First-principles data

1. sulvanite Cu$_{3}$NbTe$_{4}$, elements: metals: r2SCAN+rVV10 energy cost of the most favourable interchange of two atoms of different species 2.86 eV
2. fct CoPt: r²SCAN energy cost of the most favourable interchange of two atoms of different species 0.51 eV